When BeMg$_3$Se$_4$ in No. 215 is calculated with HSE, the calculated E$_g$^dir is 3.67 eV, the mass density is 3.47 g/cm³ and the E$_{compound}$ − E$_{competing}$ phases is 52 meV/atom.